Within r2SCAN, Ca4Au5Ge3 (Cm) is found to have a mean Bader effective charge QB of Ca of 1.43 e, a mean Bader effective charge QB of Au of -0.96 e and a mean Bader effective charge QB of Ge of -0.31 e.
Within r2SCAN, Zr3Co2RhGa3 (P-62m) is found to have a mean Bader effective charge QB of Zr of 1.51 e, a mean Bader effective charge QB of Co of -1.22 e, a mean Bader effective charge QB of Rh of -1.20 e and a mean Bader effective charge QB of Ga of -0.30 e.
Within r2SCAN+rVV10, K2AgSnCl8 (P-1) is found to have a mean Bader effective charge QB of K of 0.87 e, a mean Bader effective charge QB of Ag of 0.86 e, a mean Bader effective charge QB of Sn of 2.13 e and a mean Bader effective charge QB of Cl of -0.59 e.
Within r2SCAN+U, NaLiCrCl6 (P312) is found to have a mean Bader effective charge QB of Na of 0.89 e, a mean Bader effective charge QB of Li of 0.91 e, a mean Bader effective charge QB of Cr of 1.72 e and a mean Bader effective charge QB of Cl of -0.59 e.
Within r2SCAN, Y11In6Ge4 (I4/mmm) is found to have a mean Bader effective charge QB of Y of 1.56 e, a mean Bader effective charge QB of In of -1.38 e and a mean Bader effective charge QB of Ge of -2.20 e.
Within r2SCAN, Mg2IrAu (I4/mmm) is found to have a mean Bader effective charge QB of Mg of 1.62 e, a mean Bader effective charge QB of Ir of -1.81 e and a mean Bader effective charge QB of Au of -1.42 e.
Within r2SCAN, Mg2Pd3Au3 (Pmmm) is found to have a mean Bader effective charge QB of Mg of 1.63 e, a mean Bader effective charge QB of Pd of -0.47 e and a mean Bader effective charge QB of Au of -0.62 e.
BiRhTe (P21/c) was studied in r2SCAN, where its mean Bader effective charge QB of Bi equals 0.43 e, its mean Bader effective charge QB of Rh equals -0.37 e and its mean Bader effective charge QB of Te equals -0.06 e.
VFe2Ni5 (Fmm2) was studied in r2SCAN, where its mean Bader effective charge QB of V equals 1.06 e, its mean Bader effective charge QB of Fe equals 0.32 e and its mean Bader effective charge QB of Ni equals -0.34 e.
LiTi3Se6 (P-3m1) was studied in r2SCAN+rVV10, where its mean Bader effective charge QB of Li equals 0.89 e, its mean Bader effective charge QB of Ti equals 1.68 e and its mean Bader effective charge QB of Se equals -0.99 e.
MnPdPtAl (F-43m) was studied in r2SCAN, where its mean Bader effective charge QB of Mn equals 0.96 e, its mean Bader effective charge QB of Pd equals -0.98 e, its mean Bader effective charge QB of Pt equals -1.90 e and its mean Bader effective charge QB of Al equals 1.92 e.
La2Pd3PtAl2 (P3m1) was studied in r2SCAN, where its mean Bader effective charge QB of La equals 1.57 e, its mean Bader effective charge QB of Pd equals -1.37 e, its mean Bader effective charge QB of Pt equals -2.06 e and its mean Bader effective charge QB of Al equals 1.51 e.